First-principles data

Cu2HgSiSe3S [Cm], holes by r²SCAN + spin-orbit coupling (remark: The undoped crystal's own electrons and holes change the coefficient by 10 μV/K or more up to 10¹⁹ per cm³ at 600 K and up to 10²⁰ at 900 K, and the second set's often at heavier doping and lower temperature too. Those values, of which some even have their sign reversed, hang on the gap, and on giving electrons and holes the same relaxation time. r2SCAN usually makes a gap too narrow. HSE06 gives these bands a gap of 1.05 eV) → maximum power factor divided by relaxation time at 300 K 18 ×10¹⁰ W/(m K² s), maximum power factor divided by relaxation time at 600 K 54 ×10¹⁰ W/(m K² s), maximum power factor divided by relaxation time at 900 K 76 ×10¹⁰ W/(m K² s)
ordered GdI0.5Cl2.5 [Pm] by r²SCAN+rVV10 shifted to the HSE06 gap → absorption threshold for vertical transitions at α = 1 μm⁻¹ 3.87 eV, computed optical absorption onset relative to E_g 0.12 eV, absorption threshold for vertical transitions at α = 10 μm⁻¹ 5.20 eV, α at 589 nm (direct transitions only) 0.00 per μm, ideal solar cell efficiency η (thickness L = 0.5 μm, direct absorption) 0.1 %
MgSe (magnesium selenide) [P42/mnm], +1.6% biaxial strain in (100), no Poisson relaxation by GAM → static k value 8
Nb2Ni [I4/mcm], +1.6% equibiaxial strain in (100) by PBEsol → density of states N(E) averaged over approximately E_F ± 0.2 eV 1.186 states/eV per atom, strain energy 6.365 meV per atom, average in-plane normal stress (+ tensile, − compressive) 4.190 GPa
Im-3m V(110)/Ia-3 La2O3(110) contact by r²SCAN+rVV10 with HSE06 band edges (remark: this method failed a lab check: a barrier's change between two metals on one substrate) → Φ_Bn 0.74 eV, Φ_Bp 4.17 eV
Al0.125Ga0.875Sb/In0.125Al0.1875Ga0.6875Sb heterojunction grown on GaSb(001) by HSE06 + spin-orbit coupling → conduction band offset ΔE_c (positive if lower in Al0.125Ga0.875Sb) 0.023 eV, valence band offset ΔE_v (positive if lower in In0.125Al0.1875Ga0.6875Sb) -0.022 eV, computed band gap E_g of Al0.125Ga0.875Sb 0.716 eV, computed band gap E_g of In0.125Al0.1875Ga0.6875Sb 0.717 eV
glassy Al0.61Hf0.39O1.695 by r²SCAN+rVV10 (remark: a learned potential made the glass; this method failed its lab check; its conductivities tend to be low) → Allen-Feldman thermal conductivity at 300 K 0.965 W m⁻¹ K⁻¹, thermal diffusivity D at T = 300 K 0.386 mm²/s
NaYAt4 [P2/m] by r²SCAN+rVV10 → ΔH_f -1.3 eV per atom
CrV16O41 [Pmm2] by r²SCAN+U+rVV10 shifted to the HSE06 gap → refractive index extrapolated to infinite wavelength 2.67, electronic contribution to the dielectric constant 7.12, n(589 nm) 2.42, long-wavelength refractive-index anisotropy 0.333, birefringence (λ = 589 nm) 0.190, absorption threshold for vertical transitions at α = 1 μm⁻¹ 0.66 eV
ordered InSbSe1.5Te1.5 [C2/m], atomically thin sheet, 2-layer by r²SCAN+D3(BJ) (remark: doubtful: the cells may differ in a second way, such as a distortion that only some of them made, so their differences needn't come from the stated change) → energy of cleavage 0.2 J/m²
NaYIn2I6 [R3] by r²SCAN → ΔH_f -1.3 eV per atom
La5InSe8 [I-4] by r²SCAN+rVV10 → mean net atomic charge of La from Bader analysis 1.82 e, mean net atomic charge of In from Bader analysis 0.61 e, mean net atomic charge of Se from Bader analysis -1.22 e
chalcopyrite copper gallium telluride [I-42d], N substituting for Te (N(Te)) by r²SCAN+rVV10 with HSE06 band edges → acceptor level (0/-1) above E_v 0.03 eV
4H-silicon carbide, Ge substituting for Si adjacent to vanadium substituting for Si by r²SCAN → donor level (+1/0) above E_v 1.00 eV, acceptor level (0/-1) above E_v 1.80 eV
ordered La3PTe1.5S0.5 [C2/m] by r²SCAN+rVV10 → bulk modulus B 69 GPa
Ni6GeSi2 [P-6] by PBEsol → lowest zone-center optical phonon frequency (negative if imaginary) 104.0 cm^-1, ab-plane electron-phonon resistivity at 300 K 16.85 μΩ-cm, phonon-limited electrical resistivity ρ_c at 300 K 11.41 μΩ-cm, electron-phonon mass enhancement parameter λ 0.210, mean free path l_e of conduction electrons at 300 K 11.60 nm